DFT results

[r²SCAN] NbNi₉In₂ [#123]: total magnetic moment per formula unit = 0.68 μB
[r²SCAN] Sc₃CoSb₂ [#62]: net moment per formula unit = 0.00 μB
[GGA-PBEsol] NaSbTe₂ [#166]: net magnetic moment = 0.00 μB per formula unit
[optB86b-vdW] CrRh3 [P63/mmc] (remark: other calculations of this phase find no net moment): total magnetic moment = 0.63 μB per formula unit
[LDA (VWN)] PdFePtNi [#47]: total spin moment = 4.52 μB/formula unit
[GGA-PBEsol] Mn3Pd [P-4m2]: magnetic moment per formula unit = 0.00 μB
[GGA-PBE] TlCrS₂ [#166] (remark: not the ground state): total magnetic moment = 0.00 μB per formula unit
[r²SCAN] Ag₇Al₂ [#164]: magnetic moment per formula unit = 0.00 μB
[GGA-PBE] Ca₄HfN₄ [#2]: total spin moment = 0.00 μB per formula unit
[r²SCAN] MnIr₂Zn [#225]: net moment per formula unit = 0.00 μB
[r²SCAN] K₂NaAlH₆ [#225]: net magnetic moment = 0.00 μB/formula unit
[r²SCAN+U+rVV10] HfV₂O₅ [#14] (remark: the magnetic order is undecided): total spin moment = 0.00 μB/formula unit